Computed values

At the r²SCAN+rVV10 level, MnTe₂ (manganese ditelluride) (R3̄m, rhombohedral) shows a worst-axis ρ0λ of 25.6 ×10⁻¹⁶ Ω m² and a spin polarization of the current of 68 %.
At the LDA level, W on the In site (W_In) in A15 InNb₃ (substituted fraction x = 1/8) (remark: doubtful: it includes the strain energy of another functional's geometry) shows a substitutional energy of -0.5 eV.
According to DSH, InCuMg₂Se₄ (I4̄2m, tetragonal) (keeping the Mg₂CuGaSe₄ lattice) has a calculated minimum direct band gap of 2.745 eV.
At the r²SCAN with HSE06 band edges level, Ti on Ta's site in wolframite InTaO4 (P2/c) (in the growth that favours it most) shows an energy of formation for net charge 0 with the electron chemical potential at the VBM of 1.83 eV, an energy of formation for net charge -1 with the electron chemical potential at the VBM of 2.94 eV and an energy of formation for net charge -2 with the electron chemical potential at the VBM of 8.25 eV.
According to r²SCAN+U, Cs5CdNi4F15 (P63/mmc) has a me* of 20.00 mₑ.
According to HSEsol, NiMoZrSi₃ (Amm2, orthorhombic) has a density of states N(E) averaged over approximately EF ± 0.2 eV of 0.282 states/eV per atom, a Voigt–Reuss–Hill shear modulus of 83.43 GPa, an E_Hill of 215.1 GPa, a Poisson's ratio νH in the Hill approximation of 0.289, a longitudinal sound velocity vl (polycrystalline) of 6.683 km s⁻¹ and a transverse wave speed cT in a polycrystalline solid of 3.641 km s⁻¹.
According to r²SCAN, RuLa₅ (C2/m, monoclinic) has a worst-axis ρ0λ of 44.9 ×10⁻¹⁶ Ω m².
According to r²SCAN+SOC, holes in USb₂O₆ (C2/m, monoclinic) (remark: The undoped crystal's own electrons and holes change the coefficient by 10 μV/K or more up to 10¹⁸ per cm³ at 900 K, and the second set's often at heavier doping and lower temperature too. Those values hang on the gap, and on giving electrons and holes the same relaxation time. r2SCAN usually makes a gap too narrow. HSE06 gives these bands a gap of 2.43 eV) has a largest ratio of power factor to scattering time at 300 K of 4.5 ×10¹⁰ W/(m K² s), a largest ratio of power factor to scattering time at 600 K of 12 ×10¹⁰ W/(m K² s) and a largest ratio of power factor to scattering time at 900 K of 20 ×10¹⁰ W/(m K² s).